LiScSe2 [No. 227] | r2SCAN+rVV10 | net magnetic moment 0.00 μB per formula unit
NaSrAgC4 [I4mm] | r2SCAN | net magnetic moment 0.00 μB per formula unit